{"compound": "Al₃CuNiIr", "space_group": "P4mm", "method": "HSE12", "conventional cell volume [Å³]": 76.08, "number of formula units Z": 1}
{"compound": "B3PAsSb", "space_group": "P3m1", "method": "PET-MAD-S 1.6 (machine-learned potential)", "conventional cell volume (Z = 1) [Å³]": 86.42}
{"compound": "In₂AlGaSbAs₃", "space_group": "Pmm2", "method": "PET-OMAD-S (machine-learned potential)", "conventional cell volume [Å³]": 214.6, "number of atoms in the cell": 8, "volume per atom [Å³]": 26.83}
{"compound": "Al₃Ga₂PdHg₃", "space_group": "P6̄2m", "method": "DFT-HSE06", "conventional cell volume [Å³]": 172.5, "number of formula units Z": 1, "volume per atom [Å³]": 19.17}
{"compound": "TiZn₆O₈", "space_group": "Fm3̄m", "method": "DFT-r2SCAN", "conventional cell volume (Z = 4) [Å³]": 623.9, "volume per atom [Å³]": 10.40}
{"compound": "HgLiFrS₂", "space_group": "I4̄m2", "method": "PET-MAD-S 1.6+D3(BJ) (machine-learned potential)", "conventional cell volume [Å³]": 267.9, "number of formula units Z": 2}
{"compound": "Al₂AuAgO₄", "space_group": "C2", "method": "r2SCAN+D3(BJ)", "conventional cell volume (Z = 2) [Å³]": 255.6, "volume per atom [Å³]": 15.97}
{"compound": "Cd₂SbAsBr₂", "space_group": "Pm", "method": "optB88-vdW", "conventional cell volume (Z = 1) [Å³]": 183.7}